Task: estimate the DFT (r2SCAN) result for CaPd4 intermetallic [Imma].
Answer: unscreened free-electron (Drude) plasma energy 4.05 eV, lowest principal unscreened plasma frequency 3.42 eV, lowest plasmon frequency 8.78 eV, −ε′/ε″ (633 nm) 0.24, solar absorptance at zero transmittance 39 % and light transmittance τv of a 10 nm layer 27 %

Task: estimate the DFT (r2SCAN) result for YAu intermetallic [Cmcm].
Answer: unscreened free-electron (Drude) plasma energy 3.82 eV, lowest principal unscreened plasma frequency 3.48 eV, lowest plasmon frequency 12.59 eV, −ε′/ε″ (633 nm) 0.71, solar absorptance at zero transmittance 37 % and light transmittance τv of a 10 nm layer 37 %